First-principles data

1. rhombohedral SnLa$_{2}$SrO$_{6}$ [R3, No. 146], +2% biaxial strain in the (0001) plane: QSGW calculated minimum direct band gap 6.380 eV
2. monoclinic BiBO$_{3}$ [P2$_{1}$/c, No. 14]: HSE06 hybrid DFT lattice thermal conductivity along the a axis at 300 K from the Boltzmann transport equation with HSE06 2.09 W m-1 K-1, lattice contribution to the thermal conductivity along b at 300 K (Boltzmann transport, HSE06 hybrid functional) 1.93 W m-1 K-1, phonon thermal conductivity along c at 300 K from Boltzmann transport calculations with the HSE06 hybrid functional 2.16 W m-1 K-1, MFP below which phonons contribute 50% of κ$_{lat}$ at 300 K (HSE06, BTE) 12.6 nm, average lattice thermal conductivity without isotope scattering at 300 K from the Boltzmann transport equation using HSE06 2.00 W m-1 K-1, τ$_{4ph}$⁻¹/τ$_{tot}$⁻¹ for heat-carrying phonons at T = 300 K (HSE06, Boltzmann equation) 16.6 %
3. orthorhombic Ag$_{2}$SiO$_{3}$ [P2$_{1}$2$_{1}$2$_{1}$, No. 19]: r2SCAN meta-GGA highest polar LO phonon frequency 1032 cm⁻¹
4. rhombohedral K$_{3}$B$_{6}$O$_{10}$Cl [R3m, No. 160]: r2SCAN meta-GGA hull distance 0.0 meV atom⁻¹, cohesive energy E$_{c}$ 6.03 eV atom⁻¹, density 2.42 g/cc; vs lab value: density 2.428 g/cm³ (calculated from X-ray cell, X-ray diffraction)
5. monoclinic AuPd$_{6}$Fe$_{3}$ [P2$_{1}$/m, No. 11]: r2SCAN meta-GGA average Bader charge of Fe 0.79 e, average Bader charge of Pd -0.35 e, average Bader charge of Au -0.28 e
6. YPSe3S [P-1]: r2SCAN+rVV10 average self-force constant of Y 119 N/m, average self-force constant of P 310 N/m, average self-force constant of Se 125 N/m, average self-force constant of S 149 N/m
7. monoclinic Co$_{2}$RbCl$_{6}$ [C2/c, No. 15]: r2SCAN+U+rVV10 hull distance 140 meV atom⁻¹, density 2.74 g/cc
8. ScNiZn [Pnma]: r2SCAN meta-GGA average Bader charge of Sc 1.54 e, average Bader charge of Ni -1.17 e, average Bader charge of Zn -0.36 e
9. Nb2PtSe2S4 [C2/m], at 300 K: r2SCAN+rVV10 (remark: metallic, and in good metals electrons carry most of the heat; the lattice part leaves out scattering by electrons, so may be too high) a-axis phonon thermal conductivity κ$_{ph}$ 2.8 W m-1 K-1, b-axis lattice thermal conductivity 27 W m-1 K-1, lattice thermal conductivity along the c axis 11 W m-1 K-1
10. tetragonal NiMo$_{4}$V$_{5}$ [P4/mmm, No. 123]: r2SCAN meta-GGA ε$_{2}$^inter(0.5 eV) 142, ε$_{2}$^inter(0.75 eV) 78, ε$_{2}$^inter(1 eV) 64, ε$_{2}$^inter(1.25 eV) 43, ε$_{2}$^inter(1.5 eV) 33, ε$_{2}$^inter(2 eV) 27
11. orthorhombic Bi$_{2}$CdBaKCs [Pmc2$_{1}$, No. 26]: r2SCAN+rVV10 cesium 5p occupation number per atom 6.0, centroid of the occupied Cs 5p PDOS (E$_{F}$ = 0) -9.75 eV, potassium 3p occupation number per atom 6.0, centroid of the occupied K 3p PDOS (E$_{F}$ = 0) -15.65 eV, barium 5p occupation number per atom 6.0, centroid of the occupied Ba 5p PDOS (E$_{F}$ = 0) -13.57 eV
12. hexagonal Ni$_{2}$Ag$_{3}$O$_{4}$ [P6$_{3}$/mmc, No. 194]: r2SCAN meta-GGA main component V$_{zz}$ of the EFG tensor at Ni -0.20 ×10²¹ V/m², η$_{Q}$(Ni) 0.00, magnitude of e²qQ/h at the Ni site 0.784 MHz, highest pure quadrupole resonance frequency of nickel 0.392 MHz
13. trigonal Zn$_{2}$SrAs$_{2}$ [P-3m1, No. 164], zinc self-interstitial (Zn$_{i}$): r2SCAN with HSE06 band edges zero-phonon line for hole capture in charge state 0 0.74 eV, d$_{FC}$ (hole capture, initial charge state 0) 0.14 eV, luminescence band maximum for radiative capture of a hole by the defect with charge 0 0.60 eV, FWHM at 300 K of the luminescence from hole capture by a centre of charge 0 0.20 eV
14. Cu(OH)F [P21/c], (100) surface, ending in H over F: r2SCAN+rVV10 surface energy per unit area 0.49 J/m²
15. tetragonal PbSr$_{4}$S$_{5}$ [I4/m, No. 87], (110) surface, 6.7 Å film: BLYP surface electron affinity 1.12 eV
16. tetragonal Ga$_{3}$CuPd$_{12}$ [P4/mmm, No. 123]: r2SCAN meta-GGA palladium 4d occupation number per atom 9.3, centroid of the occupied Pd 4d PDOS (E$_{F}$ = 0) -2.73 eV, copper 3d occupation number per atom 9.7, centroid of the occupied Cu 3d PDOS (E$_{F}$ = 0) -2.35 eV, gallium 4s occupation number per atom 1.2, centroid of the occupied Ga 4s PDOS (E$_{F}$ = 0) -6.67 eV
17. AgSeO4 [Pnma]: r2SCAN meta-GGA separation of the two highest valence bands in the VBM spin channel 0.22 eV
18. orthorhombic AlCu$_{2}$BaSe$_{4}$ [I222, No. 23]: r2SCAN+rVV10 ε$_{2}$^inter(0.5 eV) 7.3, ε$_{2}$^inter(0.75 eV) 9.9, ε$_{2}$^inter(1 eV) 6.0, ε$_{2}$^inter(1.25 eV) 4.6, ε$_{2}$^inter(1.5 eV) 2.3, ε$_{2}$^inter(2 eV) 1.1
19. monoclinic PuTh$_{2}$N$_{5}$ [C2/c, No. 15]: r2SCAN meta-GGA hull distance 60 meV atom⁻¹, cohesive energy E$_{c}$ 6.31 eV atom⁻¹, density 10.54 g/cc, ΔH$_{f}$ (incl. SOC) -1.495 eV atom⁻¹
20. triclinic C$_{30}$H$_{22}$Fe$_{2}$N$_{4}$O$_{4}$ [P-1, No. 2]: r2SCAN+rVV10 average atomic basin volume of nitrogen from Bader analysis 15.5 Å^3, average atomic basin volume of hydrogen from Bader analysis 6.4 Å^3, average atomic basin volume of iron from Bader analysis 10.2 Å^3, average atomic basin volume of carbon from Bader analysis 9.8 Å^3, average atomic basin volume of oxygen from Bader analysis 18.4 Å^3
21. film of BaMg$_{2}$Bi$_{2}$(0001) on K$_{2}$PdCl$_{4}$(100): r2SCAN+rVV10 work of separation W$_{sep}$ 0.477 J/m², shortest interfacial contact distance 2.42 Å, interface dipole potential 0.461 eV
22. anticotunnite Li$_{2}$S: r2SCAN meta-GGA hull distance 60 meV atom⁻¹, cohesive energy E$_{c}$ 3.49 eV atom⁻¹, density 1.77 g/cc; vs lab value: Li2S (Fm-3m): cohesive energy 247.9 kcal/mol, density 1.7 g/cm³
23. Y2ZnGeN4 [I-4]: DFT-LDA Debye characteristic temperature from elastic data 355.3 K
24. monoclinic Mg$_{2}$CaF$_{6}$ [C2/m, No. 12], (20-1) surface, terminated by F over Mg: r2SCAN meta-GGA outward relaxation of surface F atoms relative to the slab center -0.02 Å
25. K2Pb2O3 [I213]: G0W0 from HSE06 lowest direct HSE06+G0W0 bandgap 3.25 eV, G0W0 offset of the lowest direct gap above the band gap (HSE06 starting point) 0.11 eV
26. hexagonal Bi$_{3}$TeO$_{9}$B [P6$_{3}$, No. 173], nitrogen substitutional on oxygen (N$_{O}$), site 6c at 0.12 0.58 0.72: DD-RSH-CAM (remark: further charges may be stable) (+3/+2) thermodynamic transition level above the valence band edge 1.09 eV, (+3/+2) thermodynamic transition level below the conduction band edge 3.75 eV, (+2/0) thermodynamic transition level above the valence band edge 1.60 eV, (+2/0) thermodynamic transition level below the conduction band edge 3.24 eV, (0/-1) thermodynamic transition level above the valence band edge 1.95 eV, (0/-1) thermodynamic transition level below the conduction band edge 2.89 eV
27. tetragonal CuV$_{2}$Ti [P4mm, No. 99]: r2SCAN meta-GGA ε′(633 nm) 2.6, imaginary permittivity ε″ at 633 nm 26
28. type-I clathrate Si [Pm-3n], (211) surface, ending in half a plane of Si over half a plane of Si, half a plane of Si and Si: r2SCAN meta-GGA surface energy per unit area 1.18 J/m²; vs lab value: Si (Fd-3m): surface energy 1.23 J/m² ({111} implied)
29. orthorhombic Fe$_{3}$V$_{3}$Ta$_{6}$C$_{2}$ [Imm2, No. 44]: r2SCAN meta-GGA total magnetic moment per atom 0.00 Bohr magnetons per atom
30. LiSi2N3 [Cmc21]: derived from diffusion Monte Carlo on cohesion (with LDA's fixed nodes) and from the RPA on formation and cohesion (on r2SCAN's orbitals) cohesive-energy deficit in the random-phase approximation (RPA) 0.24 eV atom⁻¹
31. orthorhombic Ta$_{3}$P$_{5}$ [Cmcm, No. 63]: GGA-PBEsol volume 17.1 Å3/atom
32. Pt2Mo-type VNi2 [Immm]: r2SCAN meta-GGA plasma frequency along the a axis 7.0 eV, plasma frequency along the b axis 5.4 eV, c-axis plasma frequency 3.2 eV